Computed values

| crystal | space group | case | method | remark | result |
|---|---|---|---|---|---|
| Ru2Si contact to Si(001), with segregated Y | - | - | r²SCAN | - | interfacial energy σ -0.48 J/m^2 |
| C12H10Br4Hg2N4 | P-1 | - | r²SCAN+rVV10 | - | incompressibility 13 GPa |
| Sc6As3SeS2 | C2/m | - | r²SCAN | - | CIELAB lightness 60; CIELAB a* (+ red, − green) -2; color parameter b* -5; metric chroma C*ab 5 |
| PbGe(PO4)2 | C2/c | calculated at 300 K | r²SCAN | - | κ_lat 1.5 W/(m K); lattice thermal conductivity κl in the absence of isotopic disorder 1.5 W/(m K); lattice thermal conductivity at a crystallite size of 100 nm 1.4 W/(m K); thermal diffusivity of the lattice 0.68 mm²/s; CV/V 2.16 MJ/(m³ K); Cv-weighted anharmonic phonon linewidth as % of frequency 3.3 |
| intermetallic Sc2AuZn3 | Pmm2 | - | r²SCAN | - | interband imaginary permittivity ε″ at 3 eV 8.0; interband imaginary permittivity ε″ at 5 eV 9.8 |
| scandium bismuth telluride Sc2BiTe | Pbcm | (230)-oriented surface | r²SCAN+rVV10 | - | surface energy 1.00 J/m^2 |
| Ni2FeV3(PO4)6 | P1 | - | r²SCAN+U | - | stiffness coefficient c24 -4.4 GPa; stiffness coefficient c25 -1.5 GPa; stiffness coefficient c26 -19.1 GPa; stiffness coefficient c34 -14.2 GPa; stiffness coefficient c35 -19.8 GPa; stiffness coefficient c36 -4.7 GPa |
| NaGd(SeO4)2 | P-1 | - | r²SCAN shifted to the HSE06 gap | - | refractive index for 589 nm light polarised at an angle of 22° to the b-axis 1.75; 589 nm refractive index for polarization 40° off the c-axis 1.75; principal refractive index at 589 nm (18° from a) 1.81 |
| AgIn(SeO4)2 | R-3 | - | r²SCAN | - | pressure derivative of the band gap -15.5 meV/GPa; theoretical V(dE_g/dV) 0.62 eV; theoretical volume deformation potential of the minimum direct band gap 0.60 eV; inverse volume compressibility 40.1 GPa |
| intermetallic La3Mg4In4 | Immm | - | r²SCAN | - | shear elastic modulus 37.2 GPa; Young's modulus of elasticity 89.6 GPa; Poisson's ratio σ 0.20; mass density 5.36 g/cc; inverse volume compressibility 50.1 GPa; elastic anisotropy index Aᵁ 0.41 |
| copper gold fluoride CuAuF4 | P-1 | calculated at 300 K | r²SCAN | - | κ_lat 1.5 W/(m K); lattice thermal conductivity κl in the absence of isotopic disorder 1.5 W/(m K); lattice thermal conductivity at a crystallite size of 100 nm 1.3 W/(m K); thermal diffusivity of the lattice 0.58 mm²/s; CV/V 2.60 MJ/(m³ K); Cv-weighted anharmonic phonon linewidth as % of frequency 4.8 |
| Ca2MnAsO6 | P21/m | - | r²SCAN+U | - | atomic volume 10.8 A^3/atom |
| copper gallium rhodium oxide CuGaRhO4 | P4_122 | calculated at 600 K | r²SCAN | - | κ_lat (a axis) 2.7 W/(m K); b-axis lattice thermal conductivity 2.7 W/(m K); lattice thermal conductivity κl in the c direction 2.5 W/(m K) |
| sodium lanthanum selenide NaLaSe2 | R-3m | - | r²SCAN+rVV10 | - | me* 0.61 m0 |
| KMg(SO4)2 | P-1 | - | r²SCAN | - | ΔE_hull 70 meV atom⁻¹; cohesive energy (E_coh) 4.43 eV/atom; mass density 2.60 g/cc |
| HfNBr | Pmmn | - | r²SCAN+D3(BJ) | without LO-TO splitting | highest-frequency Γ mode without LO–TO splitting 697 cm^-1 |